First-principles data

tetragonal Zr2PdNiZn2In2 (space group No. 115) was studied in r²SCAN, where its volume of the conventional unit cell equals 136.8 Å³ and its number of atoms in the cell equals 8. monoclinic Sr2FeSbO6 (space group No. 12) was studied in r2SCAN+U, where its volume of the conventional unit cell equals 249.6 Å³, its number of atoms in the cell equals 20 and its volume per atom equals 12.48 Å³. Within r²SCAN, MgPt2In (space group Pmm2) is found to have a volume of the conventional unit cell (4 atoms) of 66.74 Å³. Within PET-OMAD-S (machine-learned potential), alpha′-Ag3In (space group No. 221) is found to have a volume of the conventional unit cell of 71.04 Å³ and a number of atoms in the cell of 4. TaBO4 (space group I-4) was studied in r²SCAN, where its volume of the conventional unit cell (12 atoms) equals 216.4 Å³. Within r2SCAN+D4, monoclinic molybdenum chloride MoCl2 (space group No. 12) is found to have a volume of the conventional unit cell of 272.9 Å³ and a number of atoms in the cell of 12. rhombohedral copper aluminum tin oxide CuAlSn2O6 (space group No. 146) was studied in OFR2, where its volume of the conventional unit cell (hexagonal axes) equals 327.6 Å³ and its number of formula units Z equals 3. cubic calcium gold antimonide Ca2AuSb (space group No. 225) was studied in r²SCAN, where its volume of the conventional unit cell (Z = 4) equals 420.2 Å³. Within MACE-MPA-0 (machine-learned potential), monoclinic intermetallic Co6Cu (space group No. 12) is found to have a volume of the conventional unit cell of 154.9 Å³, a number of atoms in the cell of 14 and a volume per atom of 11.06 Å³. monoclinic rubidium copper mercury fluoride Rb3CuHg2F9 (space group No. 12) was studied in r²SCAN, where its volume of the conventional unit cell equals 502.2 Å³ and its number of atoms in the cell equals 30. Pd3Pt3Sn2Si (space group P-62m) was studied in r²SCAN, where its volume of the conventional unit cell (9 atoms) equals 146.8 Å³ and its volume per atom equals 16.31 Å³. Within rVV10, orthorhombic strontium bismuth tantalum oxide Sr2BiTaO6 (space group No. 25) is found to have a volume of the conventional unit cell of 171.0 Å³, a number of atoms in the cell of 10 and a volume per atom of 17.10 Å³. Within r2SCAN+rVV10, SrCd5Cl12 (space group C2/m) is found to have a volume of the conventional unit cell (Z = 2) of 922.0 Å³ and a volume per atom of 25.61 Å³. tetragonal PdCuAsSe (space group No. 129) was studied in PBEsol, where its volume of the conventional unit cell equals 172.6 Å³ and its number of atoms in the cell equals 8. monoclinic copper silver oxide Cu3AgO4 (space group No. 3) was studied in r²SCAN, where its volume of the conventional unit cell (16 atoms) equals 186.6 Å³ and its volume per atom equals 11.66 Å³. Within LAK, orthorhombic PbZn3Se2Te2 (space group No. 38) is found to have a volume of the conventional unit cell (Z = 2) of 479.7 Å³. hexagonal terbium indium oxide TbInO3 (space group No. 185) was studied in rVV10, where its volume of the conventional unit cell equals 440.7 Å³, its number of atoms in the cell equals 30 and its volume per atom equals 14.69 Å³. Within HSE06, trigonal Nb3Al3Si2C4 (space group No. 164) is found to have a volume of the conventional unit cell of 147.3 Å³, a number of formula units Z of 1 and a volume per atom of 12.27 Å³. Within HSE06, B2 CoAl is found to have a volume of the conventional unit cell of 22.18 Å³ and a number of formula units Z of 1. orthorhombic Li2HOI (space group No. 62) was studied in SevenNet-l3i5 (machine-learned potential), where its volume of the conventional unit cell equals 396.4 Å³, its number of formula units Z equals 4 and its volume per atom equals 19.82 Å³. Within HISS, tetragonal YCo2SiAs (space group No. 107) is found to have a volume of the conventional unit cell of 149.0 Å³ and a number of atoms in the cell of 10. orthorhombic BAlAsSb (space group No. 25) was studied in PBEsol, where its volume of the conventional unit cell (Z = 1) equals 82.43 Å³. Within r2SCAN+rVV10, NaNbO2 (space group P63/mmc) is found to have a volume of the conventional unit cell of 86.32 Å³ and a number of formula units Z of 2. Within r²SCAN, Ca2GaAl3O8 (space group Pm) is found to have a volume of the conventional unit cell of 148.0 Å³, a number of atoms in the cell of 14 and a volume per atom of 10.57 Å³.